Q: What does MVS give for CaCuSb in P6$_3$/mmc (remark: doubtful: the average over energy may be far from the value at the Fermi level itself, and can even change the other way)?
A: The near-Fermi-level density of states (DOS, window half-width ≈ 0.4 eV) is 0.139 states/eV per atom.

Task: estimate the DFT-PBEsol result for Pd3PtGe2 in C2/c.
Answer: near-Fermi-level density of states (DOS, window half-width ≈ 0.4 eV) 0.212 states/eV per atom

Task: estimate the hybrid DFT (HSE06) result for Ni$_4$AgPdSn$_8$ in C2/m (-1% (001) biaxial strain).
Answer: near-Fermi-level density of states (DOS, window half-width ≈ 0.4 eV) 0.270 states/eV per atom, strain energy per atom 2.203 meV/atom and mean in-plane stress σ$_∥$ (positive = tensile) -1.830 GPa

Q: What does DFT-PBEsol give for Sc$_6$SnSiO$_2$ in Fm$\bar{3}$m?
A: The near-Fermi-level density of states (DOS, window half-width ≈ 0.4 eV) is 0.899 states/eV per atom, the G$_{Hill}$ is 44.44 GPa, the Hill-averaged Young's modulus is 118.1 GPa, the maximum zone-centre vibrational frequency of the computational cell is 495.0 cm-1, the alloy formation enthalpy from the Pm$\bar{3}$m parent compounds Sc$_3$SnO and Sc$_3$SiO is 11.21 meV/atom and the Poisson's ratio (Voigt–Reuss–Hill average) is 0.329.

Q: What does N12 give for CuNiO2 in Pmmm?
A: The near-Fermi-level density of states (DOS, window half-width ≈ 0.4 eV) is 0.432 states/eV per atom and the largest local magnetic moment (spin contribution) is 1.254 μB.

Task: estimate the HISS result for Ba$_2$Zn$_3$In$_4$Sn in P$\bar{4}$m2.
Answer: near-Fermi-level density of states (DOS, window half-width ≈ 0.4 eV) 0.309 states/eV per atom

Q: What does DFT-PBEsol give for HfZrCu2Ga2 in P-3m1?
A: The near-Fermi-level density of states (DOS, window half-width ≈ 0.4 eV) is 0.643 states/eV per atom.

Q: What does BEEF-vdW give for a neutral $\mathrm{Cu_{Mg}}$ center in MgPtCu$_4$ in F$\bar{4}$3m (24-atom supercell)?
A: The near-Fermi-level density of states (DOS, window half-width ≈ 0.4 eV) is 0.363 states/eV per atom.

Q: What does r²SCAN+SOC give for Pt3Cu2In in Cmmm?
A: The near-Fermi-level density of states (DOS, window half-width ≈ 0.4 eV) is 0.398 states/eV per atom.

Q: What does rSCAN give for Ni7Ge2Si2 in P3m1?
A: The near-Fermi-level density of states (DOS, window half-width ≈ 0.4 eV) is 0.501 states/eV per atom.

Q: What does HSEsol give for a $\mathrm{Bi_{Ta}}$ center in CuAl2-type Ta$_2$Ni in I4/mcm (substituted fraction x = 1/16)?
A: The near-Fermi-level density of states (DOS, window half-width ≈ 0.4 eV) is 0.605 states/eV per atom.

Task: estimate the DFT-PBEsol result for ScCdSn in Cmcm.
Answer: near-Fermi-level density of states (DOS, window half-width ≈ 0.4 eV) 0.494 states/eV per atom and maximum zone-centre vibrational frequency of the computational cell 203.7 cm-1

Q: What does SOGGA give for a $\mathrm{In_{Ir}}$ center in IrNi$_7$ in Fm$\bar{3}$m (substituted fraction x = 1/4)?
A: The near-Fermi-level density of states (DOS, window half-width ≈ 0.4 eV) is 1.499 states/eV per atom, the spin polarisation of the electronic states near the Fermi level is -48.36 % and the largest local magnetic moment (spin contribution) is 0.811 μB.

Task: estimate the hybrid DFT (HSE06) result for a neutral $\mathrm{v_{Mg}}$ center (site 3 of 3) in SrMg$_6$In$_6$ in C2/m (26-atom supercell).
Answer: near-Fermi-level density of states (DOS, window half-width ≈ 0.4 eV) 0.371 states/eV per atom

Task: estimate the HSE06+D3(BJ) result for Ag$_4$Br$_2$I$_5$Cl in Cm.
Answer: near-Fermi-level density of states (DOS, window half-width ≈ 0.4 eV) 0.377 states/eV per atom

Q: What does MS-PBEl give for VRh3 in R-3m?
A: The near-Fermi-level density of states (DOS, window half-width ≈ 0.4 eV) is 0.626 states/eV per atom.

Task: estimate the hybrid DFT (HSE06) result for Ti$_2$Co$_2$SiGe in Pm (Pm ordered phase, 42% dissimilar pairs).
Answer: near-Fermi-level density of states (DOS, window half-width ≈ 0.4 eV) 0.501 states/eV per atom

Task: estimate the DFT-PBEsol result for Sn$_5$Ge$_7$ in Cm.
Answer: near-Fermi-level density of states (DOS, window half-width ≈ 0.4 eV) 0.106 states/eV per atom, G$_{Hill}$ 32.12 GPa, Hill-averaged Young's modulus 80.53 GPa, Poisson's ratio (Voigt–Reuss–Hill average) 0.254 and calculated Vickers hardness (empirical relation) 4.850 GPa

Q: What does vdW-DF2 give for Fe$_3$Co in I4/mmm?
A: The near-Fermi-level density of states (DOS, window half-width ≈ 0.4 eV) is 0.902 states/eV per atom, the spin polarisation of the electronic states near the Fermi level is 0.22 % and the largest local magnetic moment (spin contribution) is 2.468 μB.

Task: estimate the HSE03 result for Hf8Ru3Pd in P4/mmm.
Answer: near-Fermi-level density of states (DOS, window half-width ≈ 0.4 eV) 0.747 states/eV per atom

Q: What does rev-vdW-DF2 give for a $\mathrm{Cs_{Ba}}$ center in BaSi$_2$ in P6/mmm (4.17% Cs substitution)?
A: The near-Fermi-level density of states (DOS, window half-width ≈ 0.4 eV) is 0.488 states/eV per atom.

Task: estimate the DFT (r2SCAN) result for Nb$_4$MnRuIr$_6$ in C2/m.
Answer: near-Fermi-level density of states (DOS, window half-width ≈ 0.4 eV) 0.552 states/eV per atom, spin polarisation of the electronic states near the Fermi level -18.76 %, largest local magnetic moment (spin contribution) 3.272 μB and alloy formation enthalpy from the Cmmm parent compounds Nb$_2$RuIr$_3$ and Nb$_2$MnIr$_3$ 1.118 meV/atom

Task: estimate the DFT (r2SCAN) result for a $\mathrm{Si_{Se}}$ center in 1T-PtSe$_2$ in P$\bar{3}$m1 (substituted fraction x = 1/18).
Answer: near-Fermi-level density of states (DOS, window half-width ≈ 0.4 eV) 0.181 states/eV per atom

Task: estimate the hybrid DFT (HSE06) result for Cu$_{10}$SnGe in C2/m (P = 3 GPa).
Answer: near-Fermi-level density of states (DOS, window half-width ≈ 0.4 eV) 0.216 states/eV per atom

Q: What does DFT (r2SCAN) give for a neutral $\mathrm{P_{i}}$ center in Ag$_8$P in I4/mmm (27-atom supercell)?
A: The near-Fermi-level density of states (DOS, window half-width ≈ 0.4 eV) is 0.255 states/eV per atom.

Task: estimate the r²SCAN+rVV10+SOC result for TiTa2Nb5 in I4/mmm.
Answer: near-Fermi-level density of states (DOS, window half-width ≈ 0.4 eV) 1.462 states/eV per atom

Q: What does DFT-PBEsol give for Zr6GaSb2 in P-62m?
A: The near-Fermi-level density of states (DOS, window half-width ≈ 0.4 eV) is 0.499 states/eV per atom, the G$_{Hill}$ is 62.81 GPa, the Hill-averaged Young's modulus is 160.8 GPa, the stiffness matrix element C11 is 212.1 GPa, the stiffness matrix element C12 is 87.83 GPa and the stiffness matrix element C13 is 85.46 GPa.

Task: estimate the MS-B86bl result for a neutral Y vacancy in Y2Ir4RhB4 in Fmmm (33-atom cell).
Answer: near-Fermi-level density of states (DOS, window half-width ≈ 0.4 eV) 0.172 states/eV per atom

Q: What does DFT (r2SCAN) give for Cr$_2$MoCo in Fm$\bar{3}$m (remark: doubtful)?
A: The near-Fermi-level density of states (DOS, window half-width ≈ 0.4 eV) is 0.986 states/eV per atom, the spin polarisation of the electronic states near the Fermi level is 53.72 %, the maximum zone-centre vibrational frequency of the computational cell is 259.7 cm-1 and the largest local magnetic moment (spin contribution) is 1.603 μB.

Task: estimate the DFT-PBEsol result for a $\mathrm{Mo_{Ta}}$ center in Ta$_2$Ni$_9$Al in P4/mmm (substituted fraction x = 1/8).
Answer: near-Fermi-level density of states (DOS, window half-width ≈ 0.4 eV) 0.789 states/eV per atom

Q: What does HSEsol give for NiPdAuZn$_3$ in I4/mmm (-0.75% (110) biaxial strain)?
A: The near-Fermi-level density of states (DOS, window half-width ≈ 0.4 eV) is 0.245 states/eV per atom.

Q: What does LAK give for a $\mathrm{Ta_{Nb}}$ center in NbRhNi$_4$ in F$\bar{4}$3m (substituted fraction x = 1/4)?
A: The near-Fermi-level density of states (DOS, window half-width ≈ 0.4 eV) is 1.004 states/eV per atom.